r2SCAN+U run on ZnNiGe2O6 (space group C2/c) finished: energy above hull = 46 meV/atom, density = 5.54 g/cm³
r2SCAN run on YScO2Te (space group #11) finished: energy above hull = 4 meV/atom, cohesive energy = 6.38 eV/atom, density = 5.21 g/cm³, formation energy with spin-orbit coupling = -3.160 eV/atom
r2SCAN+rVV10 run on Ag2CdGeTeSe3 (space group #8) finished: energy above hull = 40 meV/atom, cohesive energy = 3.08 eV/atom, density = 5.84 g/cm³, formation energy with spin-orbit coupling = -0.285 eV/atom
r2SCAN+rVV10 run on vacancy-ordered double perovskite Cs2PtCl6 (space group Fm-3m) finished: energy above hull = 0.0 meV/atom, cohesive energy = 3.32 eV/atom, density = 4.30 g/cm³, formation energy with spin-orbit coupling = -1.598 eV/atom [observed: density = 4.197 g/cm³]
r2SCAN+rVV10 run on CsCrTe2 (space group #160) finished: energy above hull = 0.0 meV/atom, cohesive energy = 3.19 eV/atom, density = 5.68 g/cm³, formation energy with spin-orbit coupling = -0.797 eV/atom
r2SCAN+rVV10 run on Ba3S4Br2 (space group C2/c) finished: energy above hull = 7 meV/atom, cohesive energy = 4.41 eV/atom, density = 4.18 g/cm³
r2SCAN run on CaLaGa3O7 (space group P21) finished: energy above hull = 0.0 meV/atom, cohesive energy = 5.54 eV/atom, density = 4.99 g/cm³
r2SCAN run on Nd2HfS5 (space group #62) (remark: 4f levels left out) finished: energy above hull = 0.0 meV/atom, density = 6.08 g/cm³, formation energy with spin-orbit coupling = -2.188 eV/atom
r2SCAN run on Ca2Ti6O11N2 (space group #8) finished: energy above hull = 82 meV/atom, cohesive energy = 6.52 eV/atom, density = 3.68 g/cm³
r2SCAN run on Li3AlBi2 (space group #72) finished: energy above hull = 0.0 meV/atom, cohesive energy = 2.57 eV/atom, density = 5.54 g/cm³, formation energy with spin-orbit coupling = -0.398 eV/atom
r2SCAN+U run on Li4CuWO6 (space group #5) finished: energy above hull = 57 meV/atom, density = 5.68 g/cm³
r2SCAN run on Ba4Sr5Ir (space group #139) finished: energy above hull = 36 meV/atom, cohesive energy = 2.51 eV/atom, density = 3.60 g/cm³, formation energy with spin-orbit coupling = -0.074 eV/atom
r2SCAN+U run on FeCmTeO6 (space group #163) finished: energy above hull = 0.0 meV/atom, density = 7.43 g/cm³, net moment = 2 μB per formula unit, formation energy with spin-orbit coupling = -2.096 eV/atom
r2SCAN run on body-centered orthorhombic beryllium hydride finished: energy above hull = 0.0 meV/atom, cohesive energy = 2.91 eV/atom, density = 0.78 g/cm³ [observed: BeH2 (amorphous): density = 0.65 g/cm³ (298 K)]
r2SCAN+U run on KUO3 (space group Pm-3m) finished: energy above hull = 0.0 meV/atom, density = 6.75 g/cm³
r2SCAN+rVV10 run on ZrSeS (space group #186) finished: energy above hull = 5 meV/atom, cohesive energy = 5.60 eV/atom, density = 4.56 g/cm³
r2SCAN+rVV10 run on K3YbAt6 (space group #5) (remark: One compound that might be among its lowest competing phases, Yb6At13 (structure by analogy, space group P-1, with 38 atoms in its primitive cell), went uncalculated, so the energy above the hull may be too low) finished: energy above hull = 51 meV/atom
r2SCAN run on SrCa2V2O8 (space group #148) finished: energy above hull = 0.0 meV/atom, cohesive energy = 6.04 eV/atom, density = 3.89 g/cm³
r2SCAN run on RbLiScF5 (space group #15) finished: energy above hull = 28 meV/atom, cohesive energy = 5.04 eV/atom, density = 3.06 g/cm³
r2SCAN+U run on V2O3F (space group #74) finished: energy above hull = 0.0 meV/atom, density = 4.45 g/cm³ [observed: V2O3F (rutile, P42/mnm): density = 4.57 g/cm³ (X-ray density, X-ray cell)]
r2SCAN+U run on Mn3Cr2V(PO4)6 (space group #1) finished: energy above hull = 90 meV/atom, density = 3.49 g/cm³
r2SCAN+rVV10 run on tantalum pentabromide (TaBr5) (space group #12) finished: energy above hull = 0.0 meV/atom, cohesive energy = 3.67 eV/atom, density = 5.22 g/cm³, formation energy with spin-orbit coupling = -1.047 eV/atom [observed: TaBr5 (phase not stated): density = 4.99 g/cm³ (298 K), formation enthalpy = -143 kcal/mol (298 K)]
r2SCAN+rVV10 run on OsBr2Cl2 (space group Cmmm) finished: energy above hull = 0.0 meV/atom, cohesive energy = 3.30 eV/atom, density = 5.53 g/cm³, formation energy with spin-orbit coupling = -0.469 eV/atom
r2SCAN run on yttrium scandate (YScO3) (space group #194) finished: energy above hull = 37 meV/atom, cohesive energy = 7.17 eV/atom, density = 4.47 g/cm³ [observed: YScO3 (perovskite, Pnma): density = 4.931 g/cm³ (from unit-cell volume)]
r2SCAN+U+rVV10 run on Na2TlVBr6 (space group #1) finished: energy above hull = 55 meV/atom, density = 4.35 g/cm³, formation energy with spin-orbit coupling = -1.260 eV/atom
r2SCAN+rVV10 run on Fr2SnCl6 (space group #225) finished: energy above hull = 0.0 meV/atom, density = 4.54 g/cm³, formation energy with spin-orbit coupling = -1.848 eV/atom
r2SCAN+rVV10 run on BaIn2As2 (space group #10) finished: energy above hull = 0.0 meV/atom, cohesive energy = 3.54 eV/atom, density = 5.81 g/cm³
r2SCAN run on spinel ZnSc2O4 finished: energy above hull = 41 meV/atom, cohesive energy = 6.17 eV/atom, density = 4.38 g/cm³
r2SCAN run on KTlMg2F6 (space group P4/mmm) finished: energy above hull = 0.0 meV/atom, cohesive energy = 4.49 eV/atom, density = 5.15 g/cm³, formation energy with spin-orbit coupling = -3.303 eV/atom
r2SCAN run on K2TaVO6 (space group #99) finished: energy above hull = 70 meV/atom, cohesive energy = 5.80 eV/atom, density = 5.49 g/cm³, formation energy with spin-orbit coupling = -2.663 eV/atom
r2SCAN+rVV10 run on NaTl3Te2 (space group #12) finished: energy above hull = 68 meV/atom, cohesive energy = 2.66 eV/atom, density = 6.82 g/cm³, formation energy with spin-orbit coupling = -0.420 eV/atom
r2SCAN run on K3MgH5 (space group I4/mcm) finished: energy above hull = 40 meV/atom, cohesive energy = 2.07 eV/atom, density = 1.46 g/cm³